[a learned potential, which relaxed it where DFT didn't] MnPtBe [P-62m]: MLIP-optimized volume = 12.57 A^3/atom, MLIP formation energy of the MLIP-relaxed structure = -0.527 eV atom⁻¹, energy above hull (E_hull) from relaxation with only a machine learning interatomic potential = 9 meV/atom
[a learned potential, which relaxed it where DFT didn't] Ba2PdSi [Amm2]: MLIP-optimized volume = 30.90 A^3/atom, MLIP formation energy of the MLIP-relaxed structure = -0.538 eV atom⁻¹, energy above hull (E_hull) from relaxation with only a machine learning interatomic potential = 50 meV/atom
[a learned potential, which relaxed it where DFT didn't] LiCaVO4 [I2_12_12_1]: MLIP-optimized volume = 12.05 A^3/atom, MLIP formation energy of the MLIP-relaxed structure = -2.806 eV atom⁻¹, energy above hull (E_hull) from relaxation with only a machine learning interatomic potential = 25 meV/atom
[a learned potential, which relaxed it where DFT didn't] GdO3H4Cl [P2_1/m]: MLIP-optimized volume = 10.88 A^3/atom, MLIP formation energy of the MLIP-relaxed structure = -1.902 eV atom⁻¹, energy above hull (E_hull) from relaxation with only a machine learning interatomic potential = 28 meV/atom
[a learned potential, which relaxed it where DFT didn't] CsLiAu2 [P4/nmm]: MLIP-optimized volume = 29.75 A^3/atom, MLIP formation energy of the MLIP-relaxed structure = -0.122 eV atom⁻¹, energy above hull (E_hull) from relaxation with only a machine learning interatomic potential = 199 meV/atom
[a learned potential, which relaxed it where DFT didn't] Li3PbPS5 [C2]: MLIP-optimized volume = 21.59 A^3/atom, MLIP formation energy of the MLIP-relaxed structure = -0.870 eV atom⁻¹, energy above hull (E_hull) from relaxation with only a machine learning interatomic potential = 123 meV/atom
[the learned potential PET-OMATPES, at its own relaxed structure and not DFT's] Zr8Fe2Al7Sn2 [Amm2]: MLIP-optimized volume = 18.58 A^3/atom, MLIP formation energy of the MLIP-relaxed structure = -0.454 eV atom⁻¹, energy above hull (E_hull) from relaxation with only a machine learning interatomic potential = 110 meV/atom
[the learned potential PET-MAD, at its own relaxed structure and not DFT's] CuMgSc2S4 [P2/m]: MLIP-optimized volume = 17.38 A^3/atom, MLIP formation energy of the MLIP-relaxed structure = -1.633 eV atom⁻¹, energy above hull (E_hull) from relaxation with only a machine learning interatomic potential = 175 meV/atom
[a learned potential, which relaxed it where DFT didn't] Rb2O3H4 [Amm2]: MLIP-optimized volume = 12.36 A^3/atom, MLIP formation energy of the MLIP-relaxed structure = -1.360 eV atom⁻¹, energy above hull (E_hull) from relaxation with only a machine learning interatomic potential = 38 meV/atom
[the learned potential PET-OMATPES, at its own relaxed structure and not DFT's] Rb2Mn2Te2O9 [R3m]: MLIP-optimized volume = 15.21 A^3/atom, MLIP formation energy of the MLIP-relaxed structure = -1.633 eV atom⁻¹, energy above hull (E_hull) from relaxation with only a machine learning interatomic potential = 61 meV/atom
[a learned potential, which relaxed it where DFT didn't] Na2RuTaO6 [P21/c]: MLIP-optimized volume = 11.14 A^3/atom, MLIP formation energy of the MLIP-relaxed structure = -2.057 eV atom⁻¹, energy above hull (E_hull) from relaxation with only a machine learning interatomic potential = 34 meV/atom
[a learned potential, which relaxed it where DFT didn't] Na3AuO [Pm-3m]: MLIP-optimized volume = 18.84 A^3/atom, MLIP formation energy of the MLIP-relaxed structure = -0.868 eV atom⁻¹, energy above hull (E_hull) from relaxation with only a machine learning interatomic potential = 71 meV/atom
[a learned potential, which relaxed it where DFT didn't] Rh2HfSb [I4/mmm]: MLIP-optimized volume = 16.57 A^3/atom, MLIP formation energy of the MLIP-relaxed structure = -0.783 eV atom⁻¹, energy above hull (E_hull) from relaxation with only a machine learning interatomic potential = 144 meV/atom
[a learned potential, which relaxed it where DFT didn't] Ni2CuBe2Si [P4/mmm]: MLIP-optimized volume = 9.80 A^3/atom, MLIP formation energy of the MLIP-relaxed structure = -0.303 eV atom⁻¹, energy above hull (E_hull) from relaxation with only a machine learning interatomic potential = 68 meV/atom
[a learned potential, which relaxed it where DFT didn't] Sr5In2N3 [Cmmm]: MLIP-optimized volume = 24.31 A^3/atom, MLIP formation energy of the MLIP-relaxed structure = -0.490 eV atom⁻¹, energy above hull (E_hull) from relaxation with only a machine learning interatomic potential = 106 meV/atom
[a learned potential, which relaxed it where DFT didn't] LaPd6B3 [P-6m2]: MLIP-optimized volume = 15.50 A^3/atom, MLIP formation energy of the MLIP-relaxed structure = -0.359 eV atom⁻¹, energy above hull (E_hull) from relaxation with only a machine learning interatomic potential = 159 meV/atom
[a learned potential, which relaxed it where DFT didn't] CdV2O6 [C2/m]: MLIP-optimized volume = 13.25 A^3/atom, MLIP formation energy of the MLIP-relaxed structure = -2.184 eV atom⁻¹, energy above hull (E_hull) from relaxation with only a machine learning interatomic potential = -15 meV/atom
[a learned potential, which relaxed it where DFT didn't] NiSi4P5 [I-4]: MLIP-optimized volume = 17.26 A^3/atom, MLIP formation energy of the MLIP-relaxed structure = -0.166 eV atom⁻¹, energy above hull (E_hull) from relaxation with only a machine learning interatomic potential = 91 meV/atom
[the learned potential PET-OMATPES, at its own relaxed structure and not DFT's] GdPt2Pb [P63/mmc]: MLIP-optimized volume = 21.47 A^3/atom, MLIP formation energy of the MLIP-relaxed structure = -0.832 eV atom⁻¹, energy above hull (E_hull) from relaxation with only a machine learning interatomic potential = 51 meV/atom
[a learned potential, which relaxed it where DFT didn't] Ba3HgSb2 [Immm]: MLIP-optimized volume = 44.01 A^3/atom, MLIP formation energy of the MLIP-relaxed structure = -0.915 eV atom⁻¹, energy above hull (E_hull) from relaxation with only a machine learning interatomic potential = 176 meV/atom
[a learned potential, which relaxed it where DFT didn't] CuTi3N2 [P-3m1]: MLIP-optimized volume = 11.38 A^3/atom, MLIP formation energy of the MLIP-relaxed structure = -1.197 eV atom⁻¹, energy above hull (E_hull) from relaxation with only a machine learning interatomic potential = 87 meV/atom
[the learned potential PET-MAD, at its own relaxed structure and not DFT's] Li2C6I [R3m]: MLIP-optimized volume = 13.20 A^3/atom, MLIP formation energy of the MLIP-relaxed structure = -0.335 eV atom⁻¹, energy above hull (E_hull) from relaxation with only a machine learning interatomic potential = 5 meV/atom
[the learned potential PET-OMATPES, at its own relaxed structure and not DFT's] PbMnO3 [R32]: MLIP-optimized volume = 12.94 A^3/atom, MLIP formation energy of the MLIP-relaxed structure = -1.540 eV atom⁻¹, energy above hull (E_hull) from relaxation with only a machine learning interatomic potential = 217 meV/atom
[a learned potential, which relaxed it where DFT didn't] LiAgAl2 [P4/mmm]: MLIP-optimized volume = 16.43 A^3/atom, MLIP formation energy of the MLIP-relaxed structure = -0.067 eV atom⁻¹, energy above hull (E_hull) from relaxation with only a machine learning interatomic potential = 88 meV/atom
[a learned potential, which relaxed it where DFT didn't] Na2CdSe2 [Cc]: MLIP-optimized volume = 25.50 A^3/atom, MLIP formation energy of the MLIP-relaxed structure = -1.048 eV atom⁻¹, energy above hull (E_hull) from relaxation with only a machine learning interatomic potential = 29 meV/atom
[a learned potential, which relaxed it where DFT didn't] LiSrBO3 [C2/c]: MLIP-optimized volume = 10.85 A^3/atom, MLIP formation energy of the MLIP-relaxed structure = -2.927 eV atom⁻¹, energy above hull (E_hull) from relaxation with only a machine learning interatomic potential = 45 meV/atom
[a learned potential, which relaxed it where DFT didn't] BaRhH3 [Pm-3m]: MLIP-optimized volume = 11.68 A^3/atom, MLIP formation energy of the MLIP-relaxed structure = -0.459 eV atom⁻¹, energy above hull (E_hull) from relaxation with only a machine learning interatomic potential = 72 meV/atom
[a learned potential, which relaxed it where DFT didn't] KLi2Ni2N2 [Cmmm]: MLIP-optimized volume = 14.40 A^3/atom, MLIP formation energy of the MLIP-relaxed structure = -0.259 eV atom⁻¹, energy above hull (E_hull) from relaxation with only a machine learning interatomic potential = -11 meV/atom